compound, space group, case, method, remark, result
Cu2Sb-type dimanganese antimonide, -, -, DFT (r2SCAN), -, resistivity times mean free path along worst axis 24.3 ×10⁻¹⁶ Ω m²; spin polarisation of current 34 %
F2Fe2OSe2Sr2, I4/mmm, "(001) surface, a half-occupied layer of Se termination above Sr, from the bulk band edges", DFT (r2SCAN), -, surface electron affinity 4.67 eV
CSi3, P-3m1, uniaxial strain ∥ [11-20]: +1%, HSE12s, without LO-TO splitting, top optical phonon 791 cm-1
Hf2S6Zr, C2/m, -, r2SCAN+rVV10, -, cohesive energy with spin-orbit coupling 5.89 eV/atom
As4BeGe2Zn, I-4, conduction-band electrons, HSE06 + SOC, -, "highest power factor over relaxation time (with a coefficient of at least 100 microvolt per K, 300 K) 5.2 ×10¹⁰ W/(m K² s); highest power factor over relaxation time (with a coefficient of at least 100 microvolt per K, 600 K) 52 ×10¹⁰ W/(m K² s)"
Cl5Cs2Ni, I4mm, -, DFT-LDA, -, hole mass (harmonic mean over directions) 2.134 m_e; largest spin moment on one atom 0.653 μB
CoSn, Pnma, -, DFT (r2SCAN), -, mean Bader basin volume (Co) 14.1 Å³; mean Bader basin volume (Sn) 19.8 Å³
ordered Mg0.5Zn0.5Se, P-4m2, -, DFT (r2SCAN), -, lattice constant a 4.094 Å; lattice constant c 5.827 Å; density 4.209 g/cm³; mean distance to the nearest neighbour 2.493 Å; shortest distance from Zn to its first shell of neighbours 2.472 Å; longest distance from Zn to its first shell of neighbours 2.472 Å
lead indium tantalate, C2/m, -, DFT (r2SCAN), -, field gradient Vzz (Pb) -7.17 ×10²¹ V/m²; field gradient's asymmetry (Pb) 0.41; field gradient Vzz (In) 2.39 ×10²¹ V/m²; field gradient's asymmetry (In) 1; quadrupole coupling size (In) 44.7 MHz; highest NQR line (In) 6.80 MHz
Sn3Sr, R-3m, -, DFT (r2SCAN), -, shear modulus 13.6 GPa; Young's modulus 35.2 GPa; Poisson ratio 0.29; density 6.21 g/cm³; hydrostatic bulk modulus 25.5 GPa; universal anisotropy index 2.1
GaI4LiTl2, P2/m, -, hybrid DFT (HSE06), -, calculated least direct gap 2.01 eV; calculated band gap with spin-orbit coupling 1.72 eV; calculated least direct gap with spin-orbit coupling 1.81 eV
ZrTa2C3, Immm, -, DFT (r2SCAN), -, mean Bader basin volume (Zr) 10.7 Å³; mean Bader basin volume (Ta) 11.1 Å³; mean Bader basin volume (C) 12.4 Å³
wurtzite zinc monoxide, -, silver substituting for zinc paired with a zinc-site vacancy, hybrid DFT (HSE06), another spin is within 0.1 eV, net spin moment (charge +1) 2 μB
ordered Cs0.5Na2.5Sb, Immm, -, r2SCAN+rVV10, -, mean electron mass 0.17 m_e
C7H4I2Se, P21/m, -, PBEsol+D3(BJ), -, calculated smallest direct gap 0.663 eV
Bi2GaNaRb2, Ibam, -, r2SCAN+rVV10, -, field gradient Vzz (Rb) -2.66 ×10²¹ V/m²; field gradient's asymmetry (Rb) 0.24; quadrupole coupling size (Rb) 8.58 MHz; highest NQR line (Rb) 4.33 MHz; field gradient Vzz (Na) 0.79 ×10²¹ V/m²; field gradient's asymmetry (Na) 0.29
FeO6SrTe, C2, -, r2SCAN+U, -, rms displacement along one axis at 0 K (Sr) 0.042 Å; rms displacement along one axis at 0 K (Fe) 0.039 Å; rms displacement along one axis at 0 K (Te) 0.031 Å; rms displacement along one axis at 0 K (O) 0.058 Å
AuLa2Zn, Fm-3m, -, DFT (r2SCAN), -, nearest neighbours (La–Au) 3.26 Å; nearest neighbours (La–Zn) 3.26 Å
a-Al-B-Si-O (cation ratio Al:B:Si = 76:18:6), -, -, r2SCAN+rVV10, a learned potential made the glass, mean Born charge (Al) 2.78 e; mean Born charge (B) 2.26 e; mean Born charge (O) -1.77 e; mean Born charge (Si) 3.20 e
Fe2Mn, Cmcm, -, DFT (r2SCAN), -, nearest neighbours (Fe–Fe) 2.52 Å; nearest neighbours (Mn–Mn) 2.52 Å
Br3Cu3P4S3, Pnma, "oxygen substituting for bromine, 8d site (0.2, 0.05, 0.84)", hybrid DFT (HSE06), -, transition level above valence band (0/-1) 1.18 eV; transition level below conduction band (0/-1) 1.52 eV
indium sesquitelluride, Imm2, calculated at 600 K, r2SCAN+rVV10, -, frequency below which heat is carried (50%) 31 cm-1; frequency below which heat is carried (90%) 60 cm-1
M-yttrium orthotantalate, -, "nitrogen substituting for oxygen, on the 8f position with (x, y, z) = (0.24, 0.47, 0.21)", r2SCAN with HSE06 band edges, -, unpaired electrons (charge +3) 0.00; unpaired electrons (charge +2) 1; unpaired electrons (charge +1) 0.00; unpaired electrons (charge 0) 1; unpaired electrons (charge -1) 0.00
Sc6Ir2Ga, Immm, -, DFT (r2SCAN), -, unscreened plasma energy of free electrons 1.64 eV; least unscreened plasma energy over polarisations 1.33 eV; lowest plasmon 13.10 eV; plasmonic quality −ε1/ε2 at 633 nm 0.07; sunlight absorbed by an opaque piece 44 %; daylight through a 10 nm film 27 %
BaB4O7, Pmn21, -, DFT (r2SCAN), signs depend on the cell's orientation, ions' part of the Pockels coefficient (r13) -0.34 pm/V; ions' part of the Pockels coefficient (r51) -0.12 pm/V; ions' part of the Pockels coefficient (r33) -0.31 pm/V; ions' part of the Pockels coefficient (r23) -0.04 pm/V; ions' part of the Pockels coefficient (r42) -0.01 pm/V
La2WO6, P21/c, -, r2SCAN shifted to the HSE06 gap, -, onset of direct absorption at 1 per μm 4.90 eV; calculated onset above band gap 0.30 eV; onset of direct absorption at 10 per μm 5.19 eV; direct absorption at 589 nm 0.00 per μm; efficiency of an ideal solar cell 0.5 μm thick by direct absorption 0.0 %
BaSrSF2, Amm2, -, "r2SCAN+U ΔSCF, scaled to measurement", -, estimated energy of Ce³⁺'s lowest 4f-5d absorption 3.62 eV
Hf2Nb4ScZr, Cmm2, "superlattice, 1/1 stacking", vdW-DF2, -, volume 21.5 Å³/atom
CaTi2F10, C2, "(001) surface, ending in half a plane of F over F and TiF", DFT (r2SCAN), -, outer atoms move out from slab middle (F) 0.03 Å
Na3ReO4(OH)2, P21/m, -, DFT (r2SCAN), -, field gradient Vzz (Re) -42.5 ×10²¹ V/m²; field gradient's asymmetry (Re) 0.08; quadrupole coupling size (Re) 1993 MHz; highest NQR line (Re) 597 MHz; field gradient Vzz (H) 3.95 ×10²¹ V/m²; field gradient's asymmetry (H) 0.03
Ag15In4Ga, P4/mmm, -, DFT (r2SCAN), -, mean interband ε2 from 800 to 2500 nm 22
P6Pt4Sr, C2/c, holes, HSE06 + SOC, -, Seebeck coefficient at 300 K (doping 1e+18 per cm³) 561 μV/K; Seebeck coefficient at 300 K (doping 1e+19 per cm³) 364 μV/K; Seebeck coefficient at 300 K (doping 1e+20 per cm³) 176 μV/K; Seebeck coefficient at 300 K (doping 1e+21 per cm³) 45 μV/K